First-principles data

kesterite-type Cu2ZnSnSe4, under +4.5% shear between [110] and [001] by PET-OMAD-S+D3(BJ) (machine-learned potential) → lowest zone-center optical phonon frequency (negative if imaginary) 53.22 1/cm
Au1 Ru1 Sn4 (P4/mmm) by PBEsol → lowest zone-center optical phonon frequency (negative if imaginary) 72.40 1/cm
As1 Au1 Sr1 (P63/mmc) by HISS → lowest zone-center optical phonon frequency (negative if imaginary) 50.82 1/cm
Br1 F2 Rb1 (R-3m), biaxial ε∥ = -2.25%, (0001) plane by HSE06 → lowest zone-center optical phonon frequency (negative if imaginary) 73.79 1/cm
Cu1 In2 Zr1 (P4/mmm), with the lattice vectors of ZrAgIn2 by r2SCAN → lowest zone-center optical phonon frequency (negative if imaginary) 47.60 1/cm
Cu2 Mg1 Se2 Si1 Te2 (C2) by r2SCAN → lowest zone-center optical phonon frequency (negative if imaginary) 56.12 1/cm
ScIn2AlN4 (R3m) by PBEsol → lowest zone-center optical phonon frequency (negative if imaginary) 103.2 1/cm
Ag2 Mg1 S4 Sn1 (P-42m) by PBEsol → lowest zone-center optical phonon frequency (negative if imaginary) 21.95 1/cm, lattice thermal conductivity at 300 K, averaged over x, y and z 1.412 W/m·K, κ_lat ⊥ c at 300 K 1.535 W/m·K
LiIrS2 (P-3m1) by PET-MAD-S 1.6 (machine-learned potential) → lowest zone-center optical phonon frequency (negative if imaginary) 203.4 1/cm
Nb2 O5 (C2/m), uniaxially strained by +2% along [001] by PBEsol → lowest zone-center optical phonon frequency (negative if imaginary) 86.92 1/cm, mean electronic dielectric constant ε∞ 4.225, static refractive index n(0) averaged over directions 2.055 [lab value: unstrained Nb2 O5 (B, C2/c): refractive index = 2.64 (at 632.8 nm)]
BaMnAs (P4/nmm) by rVV10 → lowest zone-center optical phonon frequency (negative if imaginary) 58.13 1/cm
wurtzite CdO, uniaxially strained by +1% along [1-100] by PBEsol → lowest zone-center optical phonon frequency (negative if imaginary) 55.11 1/cm